DFT results

With r2SCAN+rVV10, we obtain for orthorhombic AgCu₂PS₄(110)/4H SiC(10-10) a separation work of 1.48 J/m², a minimum atom–atom distance between film and substrate of 1.92 Å and an interface dipole of -0.292 eV.